{"compound": "FeCo (110) (Pm-3m) deposited on InPO4 (112) (Cmcm)", "method": "r²SCAN+rVV10", "remark": "this method failed a lab check: work of separation", "separation work [J/m^2]": 1.66}
{"compound": "SnO2 (110) (P42/mnm)/MnF2 (110) (P42/mnm)", "method": "r²SCAN+rVV10 with HSE06 band edges", "VBO (film − the substrate) [eV]": -0.859, "CBO (film − the substrate) [eV]": -2.82}
{"compound": "monoclinic SnSb2O6", "space_group": "#15", "method": "DFT-LDA", "formation energy from the elements [eV per atom]": -1.6}
{"compound": "LaPu2N4", "space_group": "Cmc21", "method": "DFT (r2SCAN)", "electron effective mass m* [m0]": 1.20}
{"compound": "monoclinic C12H8CoN2O6", "space_group": "#15", "method": "r²SCAN+rVV10", "number of electrons in occupied 2p states per N atom": 2.2, "occupied N 2p band center relative to the valence band maximum [eV]": -7.70, "number of electrons in occupied 1s states per H atom": 0.6, "occupied H 1s band center relative to the valence band maximum [eV]": -7.24, "number of electrons in occupied 3d states per Co atom": 7.2, "occupied Co 3d band center relative to the valence band maximum [eV]": -1.72}
{"compound": "cubic PdCr2S4", "space_group": "#227", "method": "DFT (r2SCAN)", "unscreened free-electron (Drude) plasma energy [eV]": 2.83, "lowest plasmon frequency [eV]": 21.07, "αs (opaque sample) [%]": 61, "visible light transmittance of a 10 nm film [%]": 45, "mean imaginary dielectric constant ε₂ due to interband transitions at wavelengths of 800 to 2500 nm": 11}
{"compound": "tetragonal MoRu2Cu", "space_group": "#123", "method": "mBEEF", "mean atomic volume [A^3/atom]": 13}
{"compound": "CuBe2GaTe4", "space_group": "I-42m", "method": "r²SCANh", "theoretical smallest valence-to-conduction band separation at the same k-point [eV]": 2.35, "volumetric mass density [g/cm3]": 5.53, "E_compound − E_competing phases [meV per atom]": 18}